orthorhombic TiW$_2$Co (space group Imm2, orthorhombic) by optB88-vdW (remark: another spin order may be lower) → total spin moment 1.22 μB per formula unit
MoAg2 (space group Immm) by r2SCAN meta-GGA (remark: another spin order may be lower) → total magnetic moment 1.01 μB/formula unit
orthorhombic AgAsSe$_3$ (space group Cmce, orthorhombic) by r²SCAN+rVV10 → magnetic moment 0.00 μB/formula unit
ZrVS4 (space group Pc) by mBJ (remark: another spin order may be lower) → magnetic moment per formula unit 1.00 μB
monoclinic Ce$_4$C$_2$I$_2$Br$_3$ (space group C2/m, monoclinic) by r²SCAN+rVV10 → magnetic moment 0.21 μB/formula unit
cubic Cu$_3$ZnCr$_4$O$_{12}$ (space group Im$\bar{3}$, cubic) by r²SCAN+U → magnetic moment 0.00 μB/formula unit
RbF3 (space group R-3m) by r2SCAN meta-GGA → total spin moment 0.00 μB/formula unit
monoclinic LiU$_2$PuS$_4$ (space group P2/m, monoclinic) by r2SCAN meta-GGA → net moment 0.00 μB/formula unit
RbNdTe₂ (space group R-3m) by r²SCAN+rVV10 (remark: 4f moments left out) → total magnetic moment 0.00 μB per formula unit
Na2LiTeF (space group P4/mmm) by HSE06+D3 → net magnetic moment 0.00 μB per formula unit
cubic Rb$_2$PaUS$_6$ (space group Fm$\bar{3}$m, cubic) by r²SCAN+rVV10 → total magnetic moment per formula unit 0.00 μB
triclinic C$_{28}$H$_{20}$Fe$_2$N$_4$O$_{20}$Sr (space group P$\bar{1}$, triclinic) by r²SCAN+rVV10 → net magnetisation 0.00 μB per formula unit
monoclinic CsPuCl$_{14}$ (space group C2, monoclinic) by r²SCAN+rVV10 → net magnetic moment 2.67 μB/formula unit
orthorhombic TlSnBrF$_2$ (space group Amm2, orthorhombic) by rev-vdW-DF2 → magnetic moment 0.00 μB per formula unit
tetragonal Pr$_5$Sb$_2$Te$_2$ (space group P4/nmm, tetragonal) by r²SCAN+rVV10 (remark: 4f moments left out) → magnetic moment 0.00 μB per formula unit
ScOAt (space group Pmmn) by r²SCAN+D4 → net magnetisation 0.00 μB per formula unit
orthorhombic Rb$_2$Sr$_2$TiNb$_2$O$_{10}$ (space group Ccc2, orthorhombic) by r2SCAN meta-GGA → net magnetisation 0.00 μB per formula unit
trigonal NiMo$_2$O$_7$ (space group P$\bar{3}$, trigonal) by r²SCAN+U+rVV10 → magnetic moment per formula unit 0.00 μB
tetragonal BaCu$_2$PdO$_4$ (space group P4/mmm, tetragonal) by r2SCAN meta-GGA → net magnetic moment 0.00 μB per formula unit
MgCd (space group Pmma) by r²SCAN+rVV10 → net magnetic moment 0.00 μB/formula unit
orthorhombic TaVP (space group Pnma, orthorhombic) by r2SCAN meta-GGA → net moment 0.00 μB/formula unit
DyPt₂Sn (space group P6₃/mmc) by DFT (PBE) (remark: 4f moments left out) → net moment per formula unit 0.00 μB
cubic NaMgF$_3$ (space group Pm$\bar{3}$m, cubic) by r2SCAN meta-GGA → total magnetic moment 0.00 μB/formula unit
monoclinic ZrSi$_6$ (space group C2/m, monoclinic) by r2SCAN meta-GGA → total magnetic moment 0.00 μB/formula unit